Simulation summary

## Ti3Si3C5 (No. 8)
DFT-PBEsol results
volume of the unit cell: 223.2 Å³
number of formula units Z: 2

## Pt3Pd (No. 65)
EAM (force field) results
volume of the conventional unit cell: 119.2 Å³
number of atoms in the cell: 8
volume per atom: 14.90 Å³

## Ba2Mg2As2O (I4/mmm)
DFT-PBEsol results
unit cell volume: 324.6 Å³
number of atoms in the cell: 14

## In3AlSb4 (No. 6)
WC results
volume of the unit cell: 267.6 Å³
number of atoms in the cell: 8

## Ga2AlSb3 (No. 6)
DFT-PBEsol results
unit-cell volume: 345.8 Å³
number of atoms in the cell: 12
volume per atom: 28.82 Å³

## CaCl2 (Fm-3m)
PBE+D3(BJ) results
volume of the conventional unit cell: 294.8 Å³
number of atoms in the cell: 12
volume per atom: 24.57 Å³

## LaHI2 (No. 194)
optB88-vdW results
unit cell volume (Z = 2): 240.8 Å³
volume per atom: 30.10 Å³

## SnGeSi3 (No. 160)
GFN1-xTB (tight binding) results
volume of the conventional unit cell (hexagonal axes): 730.2 Å³
number of atoms in the cell: 30

## Ti2TaPb (No. 123)
DFT-r2SCAN results
unit cell volume: 74.84 Å³
number of atoms in the cell: 4

## ZrNb2CN2 (Immm)
DFT-r2SCAN results
cell volume V (12 atoms): 137.2 Å³

## Sr2Ir2GaGe (No. 99)
r2SCAN-L results
unit-cell volume: 140.1 Å³
number of atoms in the cell: 6

## MnRu2In3 (P4/mmm)
PET-OMat-S (machine-learned potential) results
cell volume V: 103.2 Å³
number of atoms in the cell: 6

## cubic Laves phase LuAl2
DFT-PBEsol results
volume of the unit cell: 451.7 Å³
number of atoms in the cell: 24

## Ti2Au2AlTl (No. 115)
MS0 results
unit cell volume: 118.0 Å³
number of atoms in the cell: 6

## Hf2Ni7Si5 (No. 139)
DFT-r2SCAN results
volume of the conventional unit cell: 349.4 Å³
number of formula units Z: 2

## IrAg2Cu3 (No. 10)
DFT-r2SCAN results
unit-cell volume (6 atoms): 82.94 Å³
volume per atom: 13.82 Å³

## LaRhPtSb2 (No. 129)
DFT-r2SCAN results
volume of the conventional unit cell: 224.9 Å³
number of atoms in the cell: 10

## SrZn4Ge3 (No. 123)
DFT-r2SCAN results
volume of the conventional unit cell (Z = 1): 154.0 Å³

## Cs2PtBr6 (cesium hexabromoplatinate) (No. 225)
DFT-PBE results
unit-cell volume: 1353 Å³
number of atoms in the cell: 36

## CoCuAl6 (No. 26)
DFT-r2SCAN results
cell volume V: 233.6 Å³
number of atoms in the cell: 16

## antifluorite Na2S (Fm-3m)
PBE+D4 results
unit cell volume: 275.6 Å³
number of formula units Z: 4

## Pr2SiO5 (P21/c)
DFT-r2SCAN results
unit cell volume (Z = 4): 453.4 Å³

## LiRb2N (P-4m2)
rev-vdW-DF2 results
unit cell volume (4 atoms): 111.5 Å³

## Nb11RuSi24 (C222)
DFT-r2SCAN results
unit cell volume (Z = 2): 1035 Å³